First-principles data

Compound  Symmetry  Method  Result
tetragonal TiRhCoAl  No. 99  GGA-PBE  volume of the unit cell 53.58 Å³; number of formula units Z 1
body-centered cubic V  -  GGA-PBEsol  volume of the unit cell 25.86 Å³; number of atoms in the cell 2
orthorhombic RhSbS3  No. 62  r²SCAN  volume of the unit cell 401.2 Å³; number of formula units Z 4; volume per atom 20.06 Å³
KNa2YBrCl5  P1  r²SCAN  volume of the unit cell 287.8 Å³; number of formula units Z 1
tetragonal Mn2Ga5  No. 127  PET-OMat-S (machine-learned potential)  volume of the unit cell 208.6 Å³; number of atoms in the cell 14; volume per atom 14.90 Å³
cubic ZrPdBi  No. 216  r²SCAN  volume of the unit cell (12 atoms) 275.5 Å³; volume per atom 22.96 Å³
monoclinic NaClO4·H2O  No. 15  r²SCAN  volume of the unit cell 869.0 Å³; number of atoms in the cell 72
monoclinic Ga3AlO6  No. 8  GFN1-xTB (tight binding)  volume of the unit cell 222.2 Å³; number of formula units Z 2